Calculated properties

Crystal  Symmetry  Case  Theory  Result
Fe3Mn2Ge  #141  -  DFT (r2SCAN)  largest spin moment within a sphere 3.20 μB
TaRbOI4  #5  -  hybrid DFT (HSE06)  calculated band gap 1.76 eV
Al2MgGeN4  #6  Mg_Ge (q = 0) center, simulation box of 32 atoms  HLE17  net spin moment of the cell 1.999 μB; largest spin moment on one atom 0.735 μB
SrPF6Cl  #160  -  DFT (r2SCAN)  nearest neighbours (P–F) 1.61 Å; nearest neighbours (Sr–F) 2.56 Å; nearest neighbours (Sr–Cl) 2.98 Å
TiNpCdO6  #163  -  DFT (r2SCAN)  effective density of valence states at 300 K 1.9e+21 per cm³; distance to the next valence band of its spin 0.00 eV; distance to the valence top of the other spin 0.61 eV
Hf2Mo2C3  R-3m  -  DFT (r2SCAN)  formation energy -0.61 eV per atom
Sn2MoF8  P-1  -  r²SCAN+U+rVV10  gap slope with pressure -98.0 meV/GPa; calculated gap slope with log volume 2.08 eV; calculated least direct gap slope with log volume 2.08 eV; log moment slope with log volume 0.02; hydrostatic bulk modulus 21.2 GPa
Ga9Y2Ca  #123  -  DFT (r2SCAN)  colour CIELAB (L*) 90; colour CIELAB (a*) -1; colour CIELAB (b*) 1; colour CIELAB (C*) 2